ZrFeSi (Pnma, no. 62)
functional: DFT (r2SCAN)
C_V,m at 50 K: 9.9 J/(mol K)
C_V,m at 100 K: 33.6 J/(mol K)
C_V,m at 200 K: 57.9 J/(mol K)
C_V,m at 298 K: 66.3 J/(mol K)
C_V,m at 600 K: 72.6 J/(mol K)
C_V,m at 1000 K: 74.1 J/(mol K)

Hf₂ZrNi₄Bi₂Sb₂ (I4̄2m, no. 121)
functional: DFT (r2SCAN)
vibrational entropy at 50 K: 38 J/(mol K)
vibrational entropy at 100 K: 129 J/(mol K)
vibrational entropy at 200 K: 279 J/(mol K)
vibrational entropy at 298 K: 381 J/(mol K)
vibrational entropy at 600 K: 566 J/(mol K)
vibrational entropy at 1000 K: 706 J/(mol K)

Sc6Ni2Pd (Immm)
functional: DFT (r2SCAN)
ΔE_hull: 21 meV per atom
cohesive energy: 4.60 eV/atom
DOS at E_F: 0.88 per eV per atom
band-structure Sommerfeld coefficient γ_band: 18.72 mJ/(mol K²)
ρ: 4.73 g/cm^3

Ta₅Zn (Cmmm, no. 65)
functional: DFT (r2SCAN)
ΔE_hull: 90 meV per atom
cohesive energy: 6.84 eV/atom
DOS at E_F: 0.97 per eV per atom
band-structure Sommerfeld coefficient γ_band: 13.74 mJ/(mol K²)
ρ: 15.46 g/cm^3
formation energy E_f calculated with spin–orbit coupling (SOC): 0.033 eV/atom

Zn₃GaAlSe₆ (R3, no. 146)
functional: DFT (r2SCAN)
C_V,m at 50 K: 89 J/(mol K)
C_V,m at 100 K: 174 J/(mol K)
C_V,m at 200 K: 239 J/(mol K)
C_V,m at 298 K: 256 J/(mol K)
C_V,m at 600 K: 270 J/(mol K)
C_V,m at 1000 K: 273 J/(mol K)

Y5Pd2Pt (I4/mcm)
functional: DFT (r2SCAN)
ΔE_hull: 53 meV per atom
cohesive energy: 5.10 eV/atom
DOS at E_F: 1.01 per eV per atom
band-structure Sommerfeld coefficient γ_band: 19.04 mJ/(mol K²)
ρ: 7.23 g/cm^3
formation energy E_f calculated with spin–orbit coupling (SOC): -0.784 eV/atom

ZnMoN₂ (P6₃/mmc, no. 194)
functional: DFT (r2SCAN)
C_V,m at 50 K: 9.2 J/(mol K)
C_V,m at 100 K: 28.4 J/(mol K)
C_V,m at 200 K: 57.2 J/(mol K)
C_V,m at 298 K: 74.0 J/(mol K)
C_V,m at 600 K: 92.0 J/(mol K)
C_V,m at 1000 K: 96.8 J/(mol K)

Lu3Ru (Pnma)
functional: DFT (r2SCAN)
ΔE_hull: 0.0 meV per atom
cohesive energy: 5.19 eV/atom
DOS at E_F: 0.53 per eV per atom
band-structure Sommerfeld coefficient γ_band: 5.00 mJ/(mol K²)
ρ: 10.72 g/cm^3

Ta₂Mo (I4/mmm, no. 139)
functional: PBEsol+DMFT
electronic heat capacity coefficient: 7.638 mJ/(mol K²)

IrCuO₃ (C2/m, no. 12)
functional: PBEsol+DMFT
electronic heat capacity coefficient: 15.345 mJ/(mol K²)

rhombohedral LaNiO₃
functional: r²SCAN+U
vibrational entropy at 50 K: 7.0 J/(mol K)
vibrational entropy at 100 K: 27.0 J/(mol K)
vibrational entropy at 200 K: 72.5 J/(mol K)
vibrational entropy at 298 K: 110.5 J/(mol K)
vibrational entropy at 600 K: 189.0 J/(mol K)
vibrational entropy at 1000 K: 250.5 J/(mol K)

Y₃Zn₂Al₉ (Immm, no. 71)
functional: DFT (r2SCAN)
ΔE_hull: 39 meV per atom
cohesive energy: 3.80 eV/atom
DOS at E_F: 0.27 per eV per atom
band-structure Sommerfeld coefficient γ_band: 9.0 mJ/(mol K²)
ρ: 4.03 g/cm^3

Re₂CoZn (P4mm, no. 99), cell parameters taken from Mn₂CoZn
functional: PBEsol+DMFT
electronic heat capacity coefficient: 15.524 mJ/(mol K²)

barium aluminum oxide (BaAl2O4) (P3̄1m, no. 162)
functional: r²SCAN, harmonic
r2SCAN first phonon gap ω_top/ω_bottom (no gap = 1): 1.05
zero-point energy (ZPE) calculated with r2SCAN: 77.3 meV per atom
DFT (r2SCAN) vibrational entropy at T = 298 K: 134.4 J/(mol K)
measured: BaAl2O4 (P63): standard entropy 148.6 J/(mol K) (298 K)

La₂ZnIn₈ (P4/mmm, no. 123)
functional: DFT (r2SCAN)
ΔE_hull: 28 meV per atom
cohesive energy: 3.01 eV/atom
DOS at E_F: 0.42 per eV per atom
band-structure Sommerfeld coefficient γ_band: 10.9 mJ/(mol K²)
ρ: 7.28 g/cm^3

SrRh₂O₆ (P3̄1m, no. 162)
functional: PBEsol+DMFT
electronic heat capacity coefficient: 37.422 mJ/(mol K²)

theta-tantalum(III) nitride (TaN)
functional: DFT (r2SCAN)
vibrational entropy at 50 K: 1.0 J/(mol K)
vibrational entropy at 100 K: 6.6 J/(mol K)
vibrational entropy at 200 K: 21.0 J/(mol K)
vibrational entropy at 298 K: 34.2 J/(mol K)
vibrational entropy at 600 K: 63.6 J/(mol K)
vibrational entropy at 1000 K: 87.8 J/(mol K)
measured: TaN (phase not stated): standard entropy 41.8 J/(mol K) (single crystal, 298 K)

Sc₃Au₂Al₃ (P6̄2m, no. 189)
functional: DFT (r2SCAN)
ΔE_hull: 93 meV per atom
cohesive energy: 4.36 eV/atom
DOS at E_F: 0.48 per eV per atom
band-structure Sommerfeld coefficient γ_band: 9.04 mJ/(mol K²)
ρ: 6.57 g/cm^3
formation energy E_f calculated with spin–orbit coupling (SOC): -0.669 eV/atom

SrPb₃S₄ (Pm3̄m, no. 221)
functional: PET-OMAD-S (machine-learned potential)
orientation-averaged linear thermal expansion coefficient α_L(300 K): 20.67 10⁻⁶/K
mean Gruneisen parameter ⟨γ⟩ (300 K): 2.158
heat capacity at constant pressure (300 K): 200.40 J/(mol K)
standard entropy at 298.15 K: 345.68 J/(mol K)

Mo₆Ge₂P (P6̄2m, no. 189)
functional: PBEsol+DMFT
electronic heat capacity coefficient: 18.558 mJ/(mol K²)

ordered NiIn₀.₂Al₀.₈ (P4/mmm, no. 123)
functional: DFT (r2SCAN)
ΔE_hull: 28 meV per atom
cohesive energy: 4.56 eV/atom
DOS at E_F: 0.42 per eV per atom
band-structure Sommerfeld coefficient γ_band: 2.00 mJ/(mol K²)
ρ: 6.91 g/cm^3

Y₂In₂AlSn₃ (Pmmm, no. 47)
functional: DFT (r2SCAN)
ΔE_hull: 62 meV per atom
cohesive energy: 3.73 eV/atom
DOS at E_F: 0.42 per eV per atom
band-structure Sommerfeld coefficient γ_band: 7.92 mJ/(mol K²)
ρ: 6.73 g/cm^3
formation energy E_f calculated with spin–orbit coupling (SOC): -0.434 eV/atom

KZn₃F₉ (P6/mmm, no. 191)
functional: DFT (r2SCAN)
ΔE_hull: 39 meV per atom
cohesive energy: 3.28 eV/atom
DOS at E_F: 0.36 per eV per atom
band-structure Sommerfeld coefficient γ_band: 10.9 mJ/(mol K²)
ρ: 3.78 g/cm^3

Rh7Pt5 (C2/m)
functional: DFT (r2SCAN)
ΔE_hull: 3 meV per atom
cohesive energy: 5.56 eV/atom
DOS at E_F: 1.53 per eV per atom
band-structure Sommerfeld coefficient γ_band: 43.3 mJ/(mol K²)
ρ: 16.34 g/cm^3
formation energy E_f calculated with spin–orbit coupling (SOC): -0.030 eV/atom

TiV2Cu (P4mm)
functional: DFT (r2SCAN)
ΔE_hull: 66 meV per atom
cohesive energy: 4.49 eV/atom
DOS at E_F: 0.96 per eV per atom
band-structure Sommerfeld coefficient γ_band: 9.08 mJ/(mol K²)
ρ: 6.28 g/cm^3

Ni₇Al (I4/mmm, no. 139), under biaxial strain of +0.75% in the (100) plane
functional: PBEsol+DMFT
electronic heat capacity coefficient: 83.12 mJ/(mol K²)

non-crystalline As₂₀S₂₇Te₅₃
functional: r²SCAN+rVV10
remark: a learned potential made the glass
vibrational entropy S_vib at 300 K: 5.28 k_B per atom
ZPE: 25.2 meV per atom

ordered MgSe₀.₈S₀.₂ (Immm, no. 71)
functional: DFT (r2SCAN)
vibrational entropy at 50 K: 4.4 J/(mol K)
vibrational entropy at 100 K: 18.8 J/(mol K)
vibrational entropy at 200 K: 44.8 J/(mol K)
vibrational entropy at 298 K: 62.8 J/(mol K)
vibrational entropy at 600 K: 96.4 J/(mol K)
vibrational entropy at 1000 K: 121.6 J/(mol K)

CaB₂S₄ (Cccm, no. 66)
functional: DFT (r2SCAN)
C_V,m at 50 K: 20.3 J/(mol K)
C_V,m at 100 K: 58.8 J/(mol K)
C_V,m at 200 K: 107.1 J/(mol K)
C_V,m at 298 K: 133.7 J/(mol K)
C_V,m at 600 K: 161.7 J/(mol K)
C_V,m at 1000 K: 169.4 J/(mol K)

ordered Au₇Sb₀.₅As₀.₅ (Amm2, no. 38)
functional: DFT (r2SCAN)
ΔE_hull: 99 meV per atom
cohesive energy: 3.24 eV/atom
DOS at E_F: 0.26 per eV per atom
band-structure Sommerfeld coefficient γ_band: 4.96 mJ/(mol K²)
ρ: 16.91 g/cm^3
formation energy E_f calculated with spin–orbit coupling (SOC): 0.095 eV/atom

HfZrS (P3m1)
functional: DFT (r2SCAN)
ΔE_hull: 47 meV per atom
cohesive energy: 6.20 eV/atom
DOS at E_F: 0.28 per eV per atom
band-structure Sommerfeld coefficient γ_band: 1.95 mJ/(mol K²)
ρ: 8.43 g/cm^3
formation energy E_f calculated with spin–orbit coupling (SOC): -1.193 eV/atom

Mg₂Ru₂Ga₃ (C2/m, no. 12)
functional: PBEsol+DMFT
electronic heat capacity coefficient: 10.311 mJ/(mol K²)